1. BAl2InN3P (space group Amm2): DFT-r2SCAN mean distance from In to its 3 nearest neighbours 2.147 Å